| Compound | Symmetry | Case | Method | Result | experiment |
|---|---|---|---|---|---|
| Be22Hf6Li | Fm-3m | - | a learned potential, harmonic, on a structure that the potential relaxed and DFT didn't | edge ratio ν_high/ν_low of the lowest-lying vibrational band gap predicted by an ML potential (1 for a gapless spectrum) 1.16; zero-point vibrational energy (ZPVE) from a machine-learning interatomic potential 74.9 meV/atom; MLIP vibrational entropy S_vib at 298 K 470 J/(mol K) | - |
| Ti2InC | P63/mmc | element: In | PET-MAD, harmonic (on a structure that the potential relaxed and DFT didn't) | edge ratio ν_high/ν_low of the lowest-lying vibrational band gap predicted by an ML potential (1 for a gapless spectrum) 1.04; zero-point vibrational energy (ZPVE) from a machine-learning interatomic potential 56.4 meV/atom; MLIP vibrational entropy S_vib at 298 K 91.6 J/(mol K); lattice specific heat C_v at 298 K (harmonic phonons, ML potential) 81.2 J/(mol K); average vibrational frequency of In from a machine-learning potential 116 cm^-1; rms displacement of In along one axis at 298 K from a machine-learned potential 0.077 Å | - |
| U2MgO2Te2 | P-4m2 | - | PET-OMat, harmonic (on a structure that the potential relaxed and DFT didn't) | edge ratio ν_high/ν_low of the lowest-lying vibrational band gap predicted by an ML potential (1 for a gapless spectrum) 1.31; zero-point vibrational energy (ZPVE) from a machine-learning interatomic potential 30.9 meV/atom; MLIP vibrational entropy S_vib at 298 K 258.3 J/(mol K); lattice specific heat C_v at 298 K (harmonic phonons, ML potential) 162.4 J/(mol K) | - |
| Ca3B2N4 | R-3m | - | a learned potential, harmonic, on a structure that the potential relaxed and DFT didn't | edge ratio ν_high/ν_low of the lowest-lying vibrational band gap predicted by an ML potential (1 for a gapless spectrum) 1.25; zero-point vibrational energy (ZPVE) from a machine-learning interatomic potential 86.8 meV/atom; MLIP vibrational entropy S_vib at 298 K 169.2 J/(mol K) | - |
| CdGaAlS4 | I-4 | - | a learned potential, harmonic, on a structure that the potential relaxed and DFT didn't | edge ratio ν_high/ν_low of the lowest-lying vibrational band gap predicted by an ML potential (1 for a gapless spectrum) 1.15; zero-point vibrational energy (ZPVE) from a machine-learning interatomic potential 45.2 meV/atom; MLIP vibrational entropy S_vib at 298 K 194.6 J/(mol K) | - |
| NbInMg2O6 | R3 | - | a learned potential, harmonic, on a structure that the potential relaxed and DFT didn't | edge ratio ν_high/ν_low of the lowest-lying vibrational band gap predicted by an ML potential (1 for a gapless spectrum) 1.08; zero-point vibrational energy (ZPVE) from a machine-learning interatomic potential 70.8 meV/atom; MLIP vibrational entropy S_vib at 298 K 168 J/(mol K) | - |
| Hf3Ge2 | P4/mbm | element: Ge | a learned potential, harmonic, on a structure that the potential relaxed and DFT didn't | edge ratio ν_high/ν_low of the lowest-lying vibrational band gap predicted by an ML potential (1 for a gapless spectrum) 1.24; zero-point vibrational energy (ZPVE) from a machine-learning interatomic potential 28.0 meV/atom; MLIP vibrational entropy S_vib at 298 K 177.0 J/(mol K); average vibrational frequency of Ge from a machine-learning potential 195 cm^-1; rms displacement of Ge along one axis at 298 K from a machine-learned potential 0.064 Å | - |
| Hg2CsI5 | R3 | element: Cs | a learned potential, harmonic, on a structure that the potential relaxed and DFT didn't | edge ratio ν_high/ν_low of the lowest-lying vibrational band gap predicted by an ML potential (1 for a gapless spectrum) 1.68; zero-point vibrational energy (ZPVE) from a machine-learning interatomic potential 11.9 meV/atom; MLIP vibrational entropy S_vib at 298 K 491.2 J/(mol K); average vibrational frequency of Cs from a machine-learning potential 27 cm^-1; rms displacement of Cs along one axis at 298 K from a machine-learned potential 0.319 Å | - |
| PbBaBr3Cl | Pmc21 | - | a learned potential, harmonic, on a structure that the potential relaxed and DFT didn't | edge ratio ν_high/ν_low of the lowest-lying vibrational band gap predicted by an ML potential (1 for a gapless spectrum) 1; zero-point vibrational energy (ZPVE) from a machine-learning interatomic potential 17.9 meV/atom; MLIP vibrational entropy S_vib at 298 K 285.6 J/(mol K) | - |
| AlCa | Pm-3m | - | a learned potential, harmonic, on a structure that the potential relaxed and DFT didn't | edge ratio ν_high/ν_low of the lowest-lying vibrational band gap predicted by an ML potential (1 for a gapless spectrum) 1; zero-point vibrational energy (ZPVE) from a machine-learning interatomic potential 31.3 meV/atom; MLIP vibrational entropy S_vib at 298 K 65.8 J/(mol K) | - |
| CoSrGe2O6 | R3 | - | PET-OMat, harmonic, on a structure that the potential relaxed and DFT didn't | edge ratio ν_high/ν_low of the lowest-lying vibrational band gap predicted by an ML potential (1 for a gapless spectrum) 1; zero-point vibrational energy (ZPVE) from a machine-learning interatomic potential 64.7 meV/atom; MLIP vibrational entropy S_vib at 298 K 194 J/(mol K) | - |
| gamma-palladous chloride (PdCl2) | P21/c | - | a learned potential, harmonic, on a structure that the potential relaxed and DFT didn't | edge ratio ν_high/ν_low of the lowest-lying vibrational band gap predicted by an ML potential (1 for a gapless spectrum) 1.22; zero-point vibrational energy (ZPVE) from a machine-learning interatomic potential 38.1 meV/atom; MLIP vibrational entropy S_vib at 298 K 94.2 J/(mol K) | PdCl2 (phase not stated): standard entropy = 105 J/(mol K) (298 K) |
| Ti3O | P6322 | - | PET-MAD, harmonic (on a structure that the potential relaxed and DFT didn't) | edge ratio ν_high/ν_low of the lowest-lying vibrational band gap predicted by an ML potential (1 for a gapless spectrum) 1.17; zero-point vibrational energy (ZPVE) from a machine-learning interatomic potential 52.1 meV/atom; MLIP vibrational entropy S_vib at 298 K 90.4 J/(mol K); lattice specific heat C_v at 298 K (harmonic phonons, ML potential) 84.4 J/(mol K) | - |
| RbI2Br | P213 | - | PET-MAD, harmonic (on a structure that the potential relaxed and DFT didn't) | edge ratio ν_high/ν_low of the lowest-lying vibrational band gap predicted by an ML potential (1 for a gapless spectrum) 1.51; zero-point vibrational energy (ZPVE) from a machine-learning interatomic potential 12.6 meV/atom; MLIP vibrational entropy S_vib at 298 K 231.6 J/(mol K); lattice specific heat C_v at 298 K (harmonic phonons, ML potential) 98.4 J/(mol K) | - |
| VNa3Se2S2 | Cc | - | a learned potential, harmonic, on a structure that the potential relaxed and DFT didn't | edge ratio ν_high/ν_low of the lowest-lying vibrational band gap predicted by an ML potential (1 for a gapless spectrum) 1.4; zero-point vibrational energy (ZPVE) from a machine-learning interatomic potential 31.7 meV/atom; MLIP vibrational entropy S_vib at 298 K 286.4 J/(mol K) | - |
| ZnErCsTe3 | Cmcm | element: Cs | a learned potential, harmonic, on a structure that the potential relaxed and DFT didn't | edge ratio ν_high/ν_low of the lowest-lying vibrational band gap predicted by an ML potential (1 for a gapless spectrum) 1; zero-point vibrational energy (ZPVE) from a machine-learning interatomic potential 18.2 meV/atom; MLIP vibrational entropy S_vib at 298 K 283.2 J/(mol K); average vibrational frequency of Cs from a machine-learning potential 55 cm^-1; rms displacement of Cs along one axis at 298 K from a machine-learned potential 0.158 Å | - |
| Pd3CaLi2 | P6/mmm | element: Ca | PET-MAD, harmonic (on a structure that the potential relaxed and DFT didn't) | edge ratio ν_high/ν_low of the lowest-lying vibrational band gap predicted by an ML potential (1 for a gapless spectrum) 1.45; zero-point vibrational energy (ZPVE) from a machine-learning interatomic potential 39.0 meV/atom; MLIP vibrational entropy S_vib at 298 K 193.2 J/(mol K); lattice specific heat C_v at 298 K (harmonic phonons, ML potential) 133.8 J/(mol K); average vibrational frequency of Ca from a machine-learning potential 130 cm^-1; rms displacement of Ca along one axis at 298 K from a machine-learned potential 0.125 Å | - |
| CaNaSb | F-43m | - | PET-MAD, harmonic (on a structure that the potential relaxed and DFT didn't) | edge ratio ν_high/ν_low of the lowest-lying vibrational band gap predicted by an ML potential (1 for a gapless spectrum) 1; zero-point vibrational energy (ZPVE) from a machine-learning interatomic potential 25.2 meV/atom; MLIP vibrational entropy S_vib at 298 K 114.0 J/(mol K); lattice specific heat C_v at 298 K (harmonic phonons, ML potential) 72.0 J/(mol K) | - |
| K3TaSe6 | P1 | - | PET-MAD, harmonic (on a structure that the potential relaxed and DFT didn't) | edge ratio ν_high/ν_low of the lowest-lying vibrational band gap predicted by an ML potential (1 for a gapless spectrum) 1.28; zero-point vibrational energy (ZPVE) from a machine-learning interatomic potential 22.2 meV/atom; MLIP vibrational entropy S_vib at 298 K 446 J/(mol K); lattice specific heat C_v at 298 K (harmonic phonons, ML potential) 240 J/(mol K) | - |
| RbTe4 | P21/c | - | a learned potential, harmonic, on a structure that the potential relaxed and DFT didn't | edge ratio ν_high/ν_low of the lowest-lying vibrational band gap predicted by an ML potential (1 for a gapless spectrum) 1.09; zero-point vibrational energy (ZPVE) from a machine-learning interatomic potential 15.1 meV/atom; MLIP vibrational entropy S_vib at 298 K 265.0 J/(mol K) | - |
| GaBrCl2 | C2/m | - | PET-MAD, harmonic (on a structure that the potential relaxed and DFT didn't) | edge ratio ν_high/ν_low of the lowest-lying vibrational band gap predicted by an ML potential (1 for a gapless spectrum) 1.15; zero-point vibrational energy (ZPVE) from a machine-learning interatomic potential 28.3 meV/atom; MLIP vibrational entropy S_vib at 298 K 175.2 J/(mol K); lattice specific heat C_v at 298 K (harmonic phonons, ML potential) 92.8 J/(mol K) | - |
| defect chalcopyrite cadmium aluminum sulfide (CdAl2S4) | - | - | a learned potential, harmonic, on a structure that the potential relaxed and DFT didn't | edge ratio ν_high/ν_low of the lowest-lying vibrational band gap predicted by an ML potential (1 for a gapless spectrum) 1.03; zero-point vibrational energy (ZPVE) from a machine-learning interatomic potential 49.0 meV/atom; MLIP vibrational entropy S_vib at 298 K 183.4 J/(mol K) | - |
| BiCdSrH | P63mc | element: Sr | PET-OMAD, harmonic, on a structure that the potential relaxed and DFT didn't | edge ratio ν_high/ν_low of the lowest-lying vibrational band gap predicted by an ML potential (1 for a gapless spectrum) 1.23; zero-point vibrational energy (ZPVE) from a machine-learning interatomic potential 44.9 meV/atom; MLIP vibrational entropy S_vib at 298 K 156.0 J/(mol K); average vibrational frequency of Sr from a machine-learning potential 90 cm^-1; mean force constant of Sr from a machine-learned potential 46 N/m; rms displacement of Sr along one axis at 0 K from a machine-learned potential 0.0498 Å | - |
| Fe17Lu2 | R-3m | - | PET-OMat, harmonic, on a structure that the potential relaxed and DFT didn't | edge ratio ν_high/ν_low of the lowest-lying vibrational band gap predicted by an ML potential (1 for a gapless spectrum) 1; zero-point vibrational energy (ZPVE) from a machine-learning interatomic potential 35.0 meV/atom; MLIP vibrational entropy S_vib at 298 K 580 J/(mol K) | - |